DFT results

Within r2SCAN+rVV10, amorphous Al46Hf19La18Zr17 oxide (remark: a learned potential made the glass) is found to have a density ρ of 5.571 g/cm3, a Young's modulus of elasticity of 115.683 GPa, a mean coordination of the cations of 5.652, an average bond length of 2.096 Å and a ΔE_f of -3.514 eV atom⁻¹.
Within r2SCAN, EuNi2P4 [Fddd] is found to have a d(log moment)/d(log volume) of 0.05 and a B of 116 GPa.
The Li-Li pair (Li_Zn–Li_Zn) in InGaZnO4 [P2/m] (chemically ordered alloy) was studied in PBE0 (remark: the host may rearrange around Li_Zn–Li_Zn(0)), where its E_b (positive = bound) for Li_Zn^× + Li_Zn^× -> (Li_Zn–Li_Zn)^× equals 0.31 eV.
Within spin-polarised G₀W₀@r2SCAN (with r2SCAN+U's spin-orbit coupling added), K2Ni2TeO6 [C2/m] (start: r²SCAN) is found to have an E_g (r²SCAN+G₀W₀+SOC) of 4.04 eV, a conduction band edge spin splitting (r2SCAN+G0W0 with SOC) of 0.00 eV and a spin-orbit-corrected offset of the lowest empty d level above E_C in single-shot GW starting from r2SCAN of 1.35 eV.
Within a hydrogen-like model (on r2SCAN+rVV10's band mass), N incorporated on the Te sublattice in BiSb7Te12 [C2/m] (remark: a hydrogen-like estimate) is found to have a distance of the deepest charge transition level from the closer band edge of 0.00 eV and a nitrogen acceptor depth relative to the valence band edge of 0.00 eV.
Within r2SCAN+U+rVV10 shifted to the HSE06 gap, RbK2TiCl6 [P1] is found to have a refractive index in the long-wavelength limit of 1.64, an ε_∞ of 2.68, a n(589 nm) of 1.67, a Δn (long-wavelength limit) of 0.017, a birefringence at 589 nm of 0.020 and a direct absorption edge (α = 1 μm⁻¹) of 4.63 eV.
Within r2SCAN, a Nb10Si7(0001) slab [P-31m] (half a layer of Nb2Si termination above 3 Si) is found to have an electron work function of 3.7 eV.
Within r2SCAN, YRh3C [Pm-3m] is found to have an ω_p of 2.0 eV, an rms Fermi velocity of 0.47 ×10⁶ m/s, a density of states at the Fermi level for both spins of 0.09 per eV per atom, an electron-phonon coupling parameter λ_ep of 0.12, a λ_tr of 0.10 and an energy below which phonons contribute 50% of the transport coupling constant λ_tr of 15 meV.
Hg2SnGeAs4 [I-42m] was studied in PBEsol, where its elastic modulus C33 equals 78.48 GPa, its elastic modulus C44 equals 30.49 GPa, its maximum phonon frequency at Γ (simulation cell) equals 247.5 cm-1, its Poisson's ratio (Voigt–Reuss–Hill average) equals 0.334, its polycrystalline P-wave velocity equals 3.529 km s⁻¹ and its S-wave velocity of the polycrystalline material equals 1.763 km s⁻¹.
Rb3TlOs2O8 [P-3m1] was studied in r2SCAN, where its electron DOS effective mass equals 8.9 mₑ, its 300 K effective density of conduction-band states N_C equals 6.7e+20 per cm³, its spacing of the two lowest conduction bands in the spin channel of the CBM equals 0.01 eV, its m_h* equals 28 mₑ, its hole density-of-states effective mass equals 18 mₑ and its effective density of states in the valence band at room temperature equals 1.9e+21 per cm³.
a HfTe5(010) slab [Cmcm] (2 Te termination above Te) was studied in r2SCAN+rVV10, where its surface energy σ equals 0.1 J/m^2.
Na2CuMgBr5 [Cmc2_1] was studied in r2SCAN+rVV10, where its energy separation between the two highest valence bands equals 0.00 eV.